When SrAu₂P₄ (Fddd) is calculated with DFT (r2SCAN), the Au 5d orbital occupancy per atom is 9.6, the band center ε_5d − E_VBM of occupied Au states is -4.96 eV, the P 3p orbital occupancy per atom is 3.6 and the band center ε_3p − E_VBM of occupied P states is -4.16 eV. When Ga₂Sn (Fd-3m) is calculated with DFT (r2SCAN), the Ga 4s orbital occupancy per atom is 1.3, the band center ε_4s − EF of occupied Ga states is -5.26 eV, the Ga 4p orbital occupancy per atom is 1.8, the band center ε_4p − EF of occupied Ga states is -4.57 eV, the Sn 5s orbital occupancy per atom is 1.7 and the band center ε_5s − EF of occupied Sn states is -6.08 eV. We ran DFT (r2SCAN) on HfZr₂Ni₂Pd₂As₄ (Pm) and found that its Pd 4d orbital occupancy per atom is 9.2, its band center ε_4d − EF of occupied Pd states is -3.69 eV, its As 4s orbital occupancy per atom is 1.5, its band center ε_4s − EF of occupied As states is -12.21 eV, its As 4p orbital occupancy per atom is 3.8 and its band center ε_4p − EF of occupied As states is -4.32 eV. When PbSeO₄ (P2₁/c) is calculated with DFT (r2SCAN), the O 2p orbital occupancy per atom is 4.9 and the band center ε_2p − E_VBM of occupied O states is -2.34 eV. When LaNi2Zn (Pmmn) is calculated with DFT (r2SCAN), the Zn 3d orbital occupancy per atom is 9.9 and the band center ε_3d − EF of occupied Zn states is -7.24 eV. When Sc₂RhPd₅ (Pbam) is calculated with DFT (r2SCAN), the Sc 3d orbital occupancy per atom is 1.7, the band center ε_3d − EF of occupied Sc states is -2.56 eV, the Rh 4d orbital occupancy per atom is 8.4, the band center ε_4d − EF of occupied Rh states is -2.03 eV, the Pd 4d orbital occupancy per atom is 9.3 and the band center ε_4d − EF of occupied Pd states is -2.89 eV. When TiSn₆F₁₆ (C2/c) is calculated with r²SCAN+rVV10, the Ti 3d orbital occupancy per atom is 1.7, the band center ε_3d − E_VBM of occupied Ti states is -5.41 eV, the Sn 5s orbital occupancy per atom is 1.7, the band center ε_5s − E_VBM of occupied Sn states is -3.07 eV, the Sn 5p orbital occupancy per atom is 0.8 and the band center ε_5p − E_VBM of occupied Sn states is -3.51 eV. We ran DFT (r2SCAN) on Au₄Ga₃Sn₃ (P3m1) and found that its Sn 5s orbital occupancy per atom is 1.6, its band center ε_5s − EF of occupied Sn states is -7.16 eV, its Sn 5p orbital occupancy per atom is 2.5 and its band center ε_5p − EF of occupied Sn states is -3.65 eV. We ran DFT (r2SCAN) on BaCaAu4In2 (R-3m) and found that its Ba 5p orbital occupancy per atom is 6.0, its band center ε_5p − EF of occupied Ba states is -13.85 eV, its Au 5d orbital occupancy per atom is 9.7, its band center ε_5d − EF of occupied Au states is -4.66 eV, its In 5s orbital occupancy per atom is 1.5 and its band center ε_5s − EF of occupied In states is -5.71 eV. We ran DFT (r2SCAN) on Ca₂Fe₆P₅ (I4/mmm) and found that its Fe 3d orbital occupancy per atom is 6.8, its band center ε_3d − EF of occupied Fe states is -2.75 eV, its P 3p orbital occupancy per atom is 4.1 and its band center ε_3p − EF of occupied P states is -4.32 eV. When LaPd2Au3 (P6/mmm) is calculated with DFT (r2SCAN), the Au 5d orbital occupancy per atom is 9.7 and the band center ε_5d − EF of occupied Au states is -4.84 eV. We ran DFT (r2SCAN) on Sr₂Mn₂OSe₂F₂ (I4/mmm) and found that its Mn 3d orbital occupancy per atom is 5.3, its band center ε_3d − E_VBM of occupied Mn states is -3.17 eV, its O 2p orbital occupancy per atom is 5.2, its band center ε_2p − E_VBM of occupied O states is -4.80 eV, its Se 4p orbital occupancy per atom is 5.2 and its band center ε_4p − E_VBM of occupied Se states is -3.00 eV. We ran DFT (r2SCAN) on Sr2ScPt4Zn3 (P-4m2) and found that its Sc 3d orbital occupancy per atom is 1.9, its band center ε_3d − EF of occupied Sc states is -2.62 eV, its Pt 5d orbital occupancy per atom is 9.3, its band center ε_5d − EF of occupied Pt states is -3.23 eV, its Zn 3d orbital occupancy per atom is 10 and its band center ε_3d − EF of occupied Zn states is -7.24 eV. We ran DFT (r2SCAN) on Hf₄AuGeN₂ (P-6m2) and found that its Ge 4p orbital occupancy per atom is 2.8, its band center ε_4p − EF of occupied Ge states is -3.52 eV, its N 2p orbital occupancy per atom is 4.0 and its band center ε_2p − EF of occupied N states is -5.93 eV. When Hf₂CrPt₉ (P4/mmm) is calculated with DFT (r2SCAN), the Hf 5d orbital occupancy per atom is 2.9, the band center ε_5d − EF of occupied Hf states is -3.95 eV, the Cr 3d orbital occupancy per atom is 4.9, the band center ε_3d − EF of occupied Cr states is -1.72 eV, the Pt 5d orbital occupancy per atom is 8.9 and the band center ε_5d − EF of occupied Pt states is -3.63 eV. When Sc6GeTe2 (Pnma) is calculated with DFT (r2SCAN), the Te 5s orbital occupancy per atom is 1.7, the band center ε_5s − EF of occupied Te states is -12.60 eV, the Te 5p orbital occupancy per atom is 4.6 and the band center ε_5p − EF of occupied Te states is -4.33 eV. When LuPtAs (P6₃/mmc) is calculated with DFT (r2SCAN), the Lu 5d orbital occupancy per atom is 2.1, the band center ε_5d − EF of occupied Lu states is -3.51 eV, the Lu 4f orbital occupancy per atom is 14, the band center ε_4f − EF of occupied Lu states is -5.39 eV, the Pt 5d orbital occupancy per atom is 8.9 and the band center ε_5d − EF of occupied Pt states is -3.84 eV. When MgPtCu₄ (F-43m) is calculated with DFT (r2SCAN), the Pt 5d orbital occupancy per atom is 9.3, the band center ε_5d − EF of occupied Pt states is -2.99 eV, the Cu 3d orbital occupancy per atom is 9.8 and the band center ε_3d − EF of occupied Cu states is -3.05 eV. We ran DFT (r2SCAN) on TiCoNiGe (I-4m2) and found that its Ge 4s orbital occupancy per atom is 1.4, its band center ε_4s − EF of occupied Ge states is -10.23 eV, its Ge 4p orbital occupancy per atom is 3.3 and its band center ε_4p − EF of occupied Ge states is -4.54 eV. When BaAl₂P₂ (P2₁/c) is calculated with DFT (r2SCAN), the Ba 5p orbital occupancy per atom is 6.0, the band center ε_5p − E_VBM of occupied Ba states is -13.60 eV, the Al 3p orbital occupancy per atom is 1.9, the P 3p orbital occupancy per atom is 4.3 and the band center ε_3p − E_VBM of occupied P states is -2.68 eV. When La₂Te (Cmcm) is calculated with r²SCAN+rVV10, the La 5d orbital occupancy per atom is 2.4, the band center ε_5d − EF of occupied La states is -1.47 eV, the La 4f orbital occupancy per atom is 0.1, the band center ε_4f − EF of occupied La states is -1.51 eV, the Te 5s orbital occupancy per atom is 1.5 and the band center ε_5s − EF of occupied Te states is -11.93 eV. When BaSr₂Pt (Cmcm) is calculated with r²SCAN+rVV10, the Ba 5p orbital occupancy per atom is 6.0, the band center ε_5p − EF of occupied Ba states is -14.21 eV, the Pt 5d orbital occupancy per atom is 9.5 and the band center ε_5d − EF of occupied Pt states is -2.94 eV. We ran r²SCAN+rVV10 on C₈H₂₄O₁₂Si₈ (R-3) and found that its O 2p orbital occupancy per atom is 5.2 and its band center ε_2p − E_VBM of occupied O states is -2.74 eV. When K₂W₃O₉(TeO₃) (P2₁/c) is calculated with DFT (r2SCAN), the Te 5p orbital occupancy per atom is 1.8, the band center ε_5p − E_VBM of occupied Te states is -3.79 eV, the O 2p orbital occupancy per atom is 4.9 and the band center ε_2p − E_VBM of occupied O states is -2.54 eV.